{"formula": "hexagonal LiBaBi", "sg": "P6_3/mmc, No. 194", "xc": "r²SCAN with spin-orbit coupling", "spin splitting at the valence edge in r2SCAN [meV]": 0.000, "Rashba coefficient of the valence edge in r2SCAN [eV Å]": 0.00, "spin splitting at the conduction edge in r2SCAN [meV]": 0.000, "Rashba coefficient of the conduction edge in r2SCAN [eV Å]": 0.00, "valley splitting of the valence edge in r2SCAN [meV]": 0.000}
{"formula": "orthorhombic Cs2HgS2", "sg": "Pbam, No. 55", "xc": "r²SCAN with spin-orbit coupling", "spin splitting at the valence edge in r2SCAN [meV]": 0.000, "Rashba coefficient of the valence edge in r2SCAN [eV Å]": 0.00, "spin splitting at the conduction edge in r2SCAN [meV]": 0.000, "Rashba coefficient of the conduction edge in r2SCAN [eV Å]": 0.00, "valley splitting of the valence edge in r2SCAN [meV]": 0.000}
{"formula": "tetragonal CdAl2Te4", "sg": "I-42m, No. 121", "xc": "r²SCAN with spin-orbit coupling", "spin splitting at the valence edge in r2SCAN [meV]": 0.000, "Rashba coefficient of the valence edge in r2SCAN [eV Å]": 0.01, "spin splitting at the conduction edge in r2SCAN [meV]": 4, "Rashba coefficient of the conduction edge in r2SCAN [eV Å]": 0.29, "share of the conduction edge's spins on one axis in r2SCAN [%]": 50}
{"formula": "tetragonal TlBi(AsO4)2", "sg": "I-4, No. 82", "xc": "r²SCAN with spin-orbit coupling", "spin splitting at the valence edge in r2SCAN [meV]": 2, "spin splitting at the conduction edge in r2SCAN [meV]": 0.000, "Rashba coefficient of the conduction edge in r2SCAN [eV Å]": 0.00, "valley splitting of the valence edge in r2SCAN [meV]": 2}
{"formula": "orthorhombic CsBaBi", "sg": "Pnma, No. 62", "xc": "r²SCAN with spin-orbit coupling", "spin splitting at the valence edge in r2SCAN [meV]": 0.000, "Rashba coefficient of the valence edge in r2SCAN [eV Å]": 0.00, "spin splitting at the conduction edge in r2SCAN [meV]": 0.000, "Rashba coefficient of the conduction edge in r2SCAN [eV Å]": 0.00, "valley splitting of the valence edge in r2SCAN [meV]": 0.000}
{"formula": "Ca2CdSnS4", "sg": "Pmm2", "xc": "r²SCAN with spin-orbit coupling", "spin splitting at the valence edge in r2SCAN [meV]": 12, "spin splitting at the conduction edge in r2SCAN [meV]": 0.000, "Rashba coefficient of the conduction edge in r2SCAN [eV Å]": 0.05, "valley splitting of the valence edge in r2SCAN [meV]": 12}
{"formula": "orthorhombic Cs2Au2BrCl5", "sg": "Cmmm, No. 65", "xc": "r²SCAN with spin-orbit coupling", "spin splitting at the valence edge in r2SCAN [meV]": 0.000, "Rashba coefficient of the valence edge in r2SCAN [eV Å]": 0.00, "spin splitting at the conduction edge in r2SCAN [meV]": 0.000, "Rashba coefficient of the conduction edge in r2SCAN [eV Å]": 0.00, "valley splitting of the valence edge in r2SCAN [meV]": 0.000}
{"formula": "rhombohedral Rb3Cu3As2", "sg": "R-3m, No. 166", "xc": "r²SCAN with spin-orbit coupling", "spin splitting at the valence edge in r2SCAN [meV]": 0.000, "Rashba coefficient of the valence edge in r2SCAN [eV Å]": 0.00, "spin splitting at the conduction edge in r2SCAN [meV]": 0.000, "Rashba coefficient of the conduction edge in r2SCAN [eV Å]": 0.00, "valley splitting of the valence edge in r2SCAN [meV]": 0.000}
{"formula": "rhombohedral AlGeTe", "sg": "R-3m, No. 166", "xc": "r²SCAN with spin-orbit coupling", "spin splitting at the valence edge in r2SCAN [meV]": 0.000, "Rashba coefficient of the valence edge in r2SCAN [eV Å]": 0.00, "spin splitting at the conduction edge in r2SCAN [meV]": 0.000, "Rashba coefficient of the conduction edge in r2SCAN [eV Å]": 0.00, "valley splitting of the valence edge in r2SCAN [meV]": 0.000}
{"formula": "cubic Rb4Au3Cl", "sg": "Im-3m, No. 229", "xc": "r²SCAN with spin-orbit coupling", "spin splitting at the valence edge in r2SCAN [meV]": 0.000, "Rashba coefficient of the valence edge in r2SCAN [eV Å]": 0.00, "split-off energy of the conduction edge in r2SCAN [eV]": 0.128, "spin splitting at the conduction edge in r2SCAN [meV]": 0.000, "Rashba coefficient of the conduction edge in r2SCAN [eV Å]": 0.00}